First-principles data

crystal	symmetry	system	functional	remark	result	experimental value
Cd₃Zn₂Se₃STe	Cm, #8	-	DFT (r2SCAN)	-	E_form -0.74 eV/atom	-
AlGaWO₆	P3̄1c, #163	-	rMGGAC	-	reciprocal of the direction-averaged inverse hole effective mass 1.069 m_e	-
ScZrAl₄	F4̄3m, #216	-	DFT (r2SCAN)	-	CIELAB lightness L* 83; color coordinate a* 0.00; CIELAB yellow-blue coordinate b* 4; C* value in CIELAB color space 4	-
Na₃PaGe₂Te₆	C2/m, #12	-	r2SCAN+rVV10	-	zz component of the Pa electric-field-gradient tensor in its principal axis system 11.2 ×10²¹ V/m²; protactinium electric field gradient (EFG) asymmetry parameter 0.01; zz component of the Ge electric-field-gradient tensor in its principal axis system -1.43 ×10²¹ V/m²; germanium electric field gradient (EFG) asymmetry parameter 0.01; size of the Ge NMR quadrupolar coupling CQ 6.77 MHz; highest nuclear quadrupole resonance frequency of germanium 1.13 MHz	-
NaLi₂Ca₃Mg₃SbAs₂Te₃	P31m, #157	-	DFT (r2SCAN)	-	calculated E_gap 2.17 eV	-
V12Fe5B2	Cmmm	-	DFT-PBEsol	the magnetic order is undecided	magnetic moment 0.11 μ_B/atom	-
RbOH	P21/m	-	DFT (r2SCAN)	-	calculated lowest direct bandgap 3.97 eV	-
Ni₄CuAgPb₂	Pmm2, #25	1/1 superlattice	DFT-PBEsol	-	density of states within about 0.4 eV of the Fermi energy 0.630 states/eV per atom	-
La₂MgSb₂	P4/mbm, #127	-	r2SCAN+rVV10	-	CIELAB lightness L* 72; color coordinate a* 3; CIELAB yellow-blue coordinate b* 3; C* value in CIELAB color space 4	-
LiIn₂Al₃S₈	Imm2, #44	-	G0W0 from r2SCAN (with r2SCAN's spin-orbit coupling added)	-	calculated minimum direct band gap (G0W0+SOC) 2.77 eV; calculated offset of the smallest direct gap above the band gap in G0W0 with SOC 0.00 eV	-
copper aluminum sulfide	P6₃/mmc, #194	-	DFT (r2SCAN)	-	lowest zone-centre optic mode frequency (negative when imaginary) 26.04 1/cm; direction-averaged optical dielectric constant 6.266; direction-averaged n(0) 2.503	CuAlS2 (chalcopyrite, I-42d): refractive index 2.4
Cu4Au3Al2	P-1	-	DFT (r2SCAN)	-	calculated band gap with SOC 0.00 eV	-